ScTi5 (space group C2/c) by r2SCAN => antiferromagnetic transition temperature 126 K, magnetic ordering temperature in the mean-field approximation 167 K, Weiss temperature θ$_W$ 72 K, max. magnon speed 38 km s⁻¹
F8 Gd1 Li2 Tm1 (space group I$\bar{4}$, no. 82) by r2SCAN (remark: 4f levels left out) => distance to the convex hull 3 meV per atom, D$_{calc}$ 5.73 g/cc, net magnetisation (Tm-4f moments not included) 7 μB per formula unit
Li4 O12 Te3 Ti1 (space group P2, no. 3) by r2SCAN => average Bader volume of Li 3.3 Å^3, average Bader volume of Ti 6.9 Å^3, average Bader volume of Te 10.6 Å^3, average Bader volume of O 14.4 Å^3
S2 Tb1 (space group P2$_1$/c, no. 14) by r2SCAN => nearest-neighbour S–S distance 2.14 Å, first-neighbor distance r(Tb–S) 2.77 Å